DFT results

Q: What does r2SCAN meta-GGA give for CrRhZnGa (F-43m)?
A: The imaginary dielectric function ε2 (interband only) at 0.5 eV is 23, the imaginary dielectric function ε2 (interband only) at 0.75 eV is 16, the imaginary dielectric function ε2 (interband only) at 1 eV is 13, the imaginary dielectric function ε2 (interband only) at 1.25 eV is 13, the imaginary dielectric function ε2 (interband only) at 1.5 eV is 13 and the imaginary dielectric function ε2 (interband only) at 2 eV is 15.